Within r2SCAN, LiLa4ScTiO10 (#4) is found to have a conventional cell volume of 453.6 Å³ and a number of formula units Z of 2.